Computed values

At the optB88-vdW level, WSSe (R3m) shows a conventional cell volume (hexagonal axes, Z = 3) of 178.6 Å³.

At the HISS level, V<sub>2</sub>RhNi (P4/mmm) shows a conventional cell volume (4 atoms) of 49.34 Å³.

At the r2SCAN level, GaVO<sub>4</sub> (F-43m) shows a conventional cell volume of 532.7 Å³ and a number of formula units Z of 4.

According to PET-OMAD-S (machine-learned potential), Zn<sub>2</sub>SnGeP<sub>4</sub> (I-4) has a conventional cell volume of 335.6 Å³, a number of formula units Z of 2 and a volume per atom of 20.97 Å³.

According to SOGGA, FeCo<sub>8</sub> (I4/mmm) has a conventional cell volume of 187.3 Å³ and a number of atoms in the cell of 18.

According to MS1, SiSn (P6<sub>3</sub>mc) has a conventional cell volume of 218.9 Å³, a number of formula units Z of 4 and a volume per atom of 27.37 Å³.

At the r²SCAN+U level, Y<sub>2</sub>CuO<sub>4</sub> (I4/mmm) shows a conventional cell volume of 172.3 Å³, a number of atoms in the cell of 14 and a volume per atom of 12.31 Å³.

According to r2SCAN, NaK<sub>2</sub>AgO<sub>2</sub> (I4/mmm) has a conventional cell volume (Z = 2) of 254.1 Å³.

At the r²SCAN+rVV10 level, Sr3P4 (Fdd2) shows a conventional cell volume (Z = 8) of 1441 Å³.

According to r2SCAN, Sc<sub>5</sub>MgRh<sub>4</sub> (P4/mmm) has a conventional cell volume (Z = 1) of 179.2 Å³.

According to PET-MAD-S 1.6 (machine-learned potential), LiAg2In2 (R-3m) has a conventional cell volume (hexagonal axes) of 289.7 Å³ and a number of formula units Z of 3.

According to r2SCAN, Ag<sub>8</sub>SF<sub>6</sub> (R-3) has a conventional cell volume (hexagonal axes) of 715.4 Å³ and a number of formula units Z of 3.

According to PBE, HfNbN<sub>2</sub> (P-6m2) has a conventional cell volume of 44.81 Å³ and a number of formula units Z of 1.

According to r2SCAN, Co<sub>3</sub>Cu<sub>2</sub>AgSb<sub>6</sub> (R-3) has a conventional cell volume (hexagonal axes) of 669.4 Å³ and a number of atoms in the cell of 36.

According to PET-MAD-S 1.6 (machine-learned potential), cubic AlF<sub>3</sub> has a conventional cell volume of 46.62 Å³ and a number of atoms in the cell of 4.

At the AM05 level, AgAl (R-3m) shows a conventional cell volume (hexagonal axes, Z = 3) of 96.87 Å³.

According to r²SCAN+rVV10, LaC<sub>3</sub>O (P-3m1) has a conventional cell volume (Z = 2) of 125.5 Å³.

At the rev-vdW-DF2 level, Ta<sub>3</sub>NbC<sub>4</sub> (Cmmm) shows a conventional cell volume of 176.8 Å³, a number of formula units Z of 2 and a volume per atom of 11.05 Å³.

At the r2SCAN level, Mn<sub>7</sub>CrCo (Fmm2) shows a conventional cell volume (36 atoms) of 378.0 Å³.

At the r2SCAN level, Np<sub>2</sub>CmO<sub>6</sub> (P-3m1) shows a conventional cell volume of 119.8 Å³ and a number of atoms in the cell of 9.

According to PBEsol, MoIr<sub>2</sub>Rh<sub>4</sub>Ga (P4/mmm) has a conventional cell volume of 110.7 Å³, a number of formula units Z of 1 and a volume per atom of 13.83 Å³.

According to r2SCAN, AgSeO4 (No. 15) has a conventional cell volume of 371.8 Å³ and a number of formula units Z of 4.

At the r2SCAN level, Ga<sub>3</sub>AlP<sub>2</sub>Sb<sub>2</sub> (P3m1) shows a conventional cell volume of 196.4 Å³ and a number of atoms in the cell of 8.

According to r2SCAN, CaBi2SnO8 (P-1) has a conventional cell volume of 163.6 Å³ and a number of atoms in the cell of 12.

At the r2SCAN level, NaAcCr<sub>2</sub>O<sub>8</sub> (I-4m2) shows a conventional cell volume (24 atoms) of 369.1 Å³.

According to r²SCAN+rVV10, BaLa<sub>6</sub>ThAs<sub>7</sub>S (P4/mmm) has a conventional cell volume (Z = 1) of 470.1 Å³.

According to r2SCAN, In<sub>3</sub>GaPAs<sub>3</sub> (Amm2) has a conventional cell volume of 421.4 Å³, a number of formula units Z of 2 and a volume per atom of 26.34 Å³.

At the PBEsol level, WMo3 (R-3m) shows a conventional cell volume (hexagonal axes) of 185.4 Å³ and a number of formula units Z of 3.

At the r2SCAN level, BaMgAg (Fmmm) shows a conventional cell volume (24 atoms) of 761.5 Å³ and a volume per atom of 31.73 Å³.

At the rigid-ion Morse (force field) level, MgCo<sub>3</sub>O<sub>4</sub> (Cm) shows a conventional cell volume (Z = 2) of 192.0 Å³ and a volume per atom of 12.00 Å³.

According to Buckingham (force field), columbite TiO<sub>2</sub> has a conventional cell volume (Z = 4) of 120.1 Å³.

At the PET-OMat-S (machine-learned potential) level, TiNbGaC (P-3m1) shows a conventional cell volume (8 atoms) of 114.3 Å³.